First-principles data

| crystal | symmetry | method | unit-cell volume [Å³] | number of formula units Z |
|---|---|---|---|---|
| PtIn intermetallic | P4/mmm | DFT (r2SCAN) | 35.48 | 1 |